Computed values

Task: estimate the r2SCAN result for Li3NiCr3S8 (R-3m).
Answer: nearest-neighbour bond length d(Ni–S) 2.30 Å, nearest-neighbour bond length d(Cr–S) 2.40 Å and nearest-neighbour bond length d(Li–S) 2.58 Å

Q: What does r2SCAN give for HfZr5N3 (Cmmm, No. 65)?
A: The nearest-neighbour bond length d(Hf–N) is 2.24 Å and the nearest-neighbour bond length d(Zr–N) is 2.26 Å.

Task: estimate the r2SCAN+rVV10 result for C2H7N3O3 (Pna21, No. 33).
Answer: nearest-neighbour bond length d(H–N) 1.01 Å, nearest-neighbour bond length d(C–H) 1.08 Å, nearest-neighbour bond length d(C–O) 1.26 Å and nearest-neighbour bond length d(O–N) 1.28 Å

Q: What does r2SCAN give for MgZnAl (Pnma)?
A: The nearest-neighbour bond length d(Zn–Al) is 2.55 Å and the nearest-neighbour bond length d(Mg–Zn) is 2.84 Å.

Q: What does r2SCAN+rVV10 give for Ba4CuZn (P4/mmm)?
A: The nearest-neighbour bond length d(Ba–Cu) is 3.39 Å and the nearest-neighbour bond length d(Ba–Zn) is 3.44 Å.

Q: What does r2SCAN give for AgZnAl2 (R3m, No. 160)?
A: The nearest-neighbour bond length d(Zn–Al) is 2.70 Å, the nearest-neighbour bond length d(Ag–Al) is 2.76 Å and the nearest-neighbour bond length d(Ag–Zn) is 2.76 Å.

Q: What does r2SCAN+rVV10 give for C18H20Au2N8 (P-1, No. 2)?
A: The nearest-neighbour bond length d(N–H) is 1.03 Å, the nearest-neighbour bond length d(C–H) is 1.08 Å, the nearest-neighbour bond length d(C–N) is 1.16 Å, the nearest-neighbour C–C distance is 1.38 Å and the nearest-neighbour bond length d(Au–C) is 1.97 Å.

Task: estimate the r2SCAN+rVV10 result for C5H7BrO2Pd (P-1, No. 2).
Answer: nearest-neighbour bond length d(H–C) 1.08 Å, nearest-neighbour bond length d(C–O) 1.21 Å, nearest-neighbour bond length d(Pd–C) 2.11 Å and nearest-neighbour bond length d(Pd–Br) 2.52 Å

Task: estimate the r2SCAN+U result for V3O5F3 (Cc, No. 9).
Answer: nearest-neighbour bond length d(V–O) 1.64 Å and nearest-neighbour bond length d(V–F) 1.89 Å

Task: estimate the r2SCAN result for NpPu2N3 (Immm, No. 71).
Answer: nearest-neighbour bond length d(Np–N) 2.43 Å and nearest-neighbour bond length d(Pu–N) 2.48 Å

Task: estimate the r2SCAN+U result for CaNp(PO4)2 (C2).
Answer: nearest-neighbour bond length d(P–O) 1.50 Å, nearest-neighbour bond length d(Np–O) 2.30 Å and nearest-neighbour bond length d(Ca–O) 2.39 Å

Q: What does r2SCAN give for Rb2CeU3O12 (R-3m)?
A: The nearest-neighbour bond length d(U–O) is 2.01 Å, the nearest-neighbour bond length d(Ce–O) is 2.24 Å and the nearest-neighbour bond length d(Rb–O) is 3.10 Å.

Task: estimate the r2SCAN result for YMn5Al7 (Cm, No. 8).
Answer: nearest-neighbour Mn–Mn distance 2.51 Å, nearest-neighbour bond length d(Mn–Al) 2.54 Å and nearest-neighbour bond length d(Y–Al) 2.98 Å

Q: What does r2SCAN give for CsAu5Ga9 (P63/mmc, No. 194)?
A: The nearest-neighbour bond length d(Au–Ga) is 2.55 Å, the nearest-neighbour Ga–Ga distance is 2.57 Å and the nearest-neighbour bond length d(Cs–Au) is 3.98 Å.

Q: What does r2SCAN+U+rVV10 give for KAgFe2Cl8 (P-3m1, No. 164)?
A: The nearest-neighbour bond length d(Fe–Cl) is 2.18 Å, the nearest-neighbour bond length d(Ag–Cl) is 2.69 Å and the nearest-neighbour bond length d(K–Cl) is 3.17 Å.

Q: What does r2SCAN give for CeMn2Al10 (Cmcm, No. 63)?
A: The nearest-neighbour bond length d(Mn–Al) is 2.57 Å, the nearest-neighbour Al–Al distance is 2.61 Å and the nearest-neighbour bond length d(Ce–Al) is 3.15 Å.

Q: What does r2SCAN+rVV10 give for ZrPTe (P4/nmm)?
A: The nearest-neighbour P–P distance is 2.62 Å, the nearest-neighbour bond length d(Zr–P) is 2.68 Å and the nearest-neighbour bond length d(Zr–Te) is 2.99 Å.

Q: What does r2SCAN give for La3Au3Zn8 (C2/m)?
A: The nearest-neighbour Zn–Zn distance is 2.58 Å, the nearest-neighbour bond length d(Au–Zn) is 2.65 Å and the nearest-neighbour bond length d(La–Zn) is 3.11 Å.

Q: What does r2SCAN give for MgNi5Zn4 (P4/mmm, No. 123)?
A: The nearest-neighbour bond length d(Ni–Zn) is 2.45 Å and the nearest-neighbour bond length d(Mg–Ni) is 2.64 Å.

Task: estimate the r2SCAN+rVV10 result for CH4N3Rb (Pnma).
Answer: nearest-neighbour bond length d(N–H) 1.02 Å, nearest-neighbour bond length d(C–N) 1.34 Å and nearest-neighbour bond length d(Rb–N) 3.01 Å

Q: What does r2SCAN give for YMgZr2 (P4mm, No. 99)?
A: The nearest-neighbour Zr–Zr distance is 3.15 Å, the nearest-neighbour bond length d(Mg–Zr) is 3.26 Å and the nearest-neighbour Y–Y distance is 3.26 Å.

Q: What does r2SCAN give for SrPdZn2 (R-3m)?
A: The nearest-neighbour bond length d(Pd–Zn) is 2.57 Å and the nearest-neighbour bond length d(Sr–Zn) is 3.16 Å.

Q: What does r2SCAN+rVV10 give for GaHfCl5 (C2/c, No. 15)?
A: The nearest-neighbour bond length d(Hf–Cl) is 2.40 Å and the nearest-neighbour bond length d(Ga–Cl) is 2.78 Å.

Task: estimate the r2SCAN result for Ni3FeS4 (P-43m).
Answer: nearest-neighbour bond length d(Fe–S) 2.18 Å and nearest-neighbour bond length d(Ni–S) 2.21 Å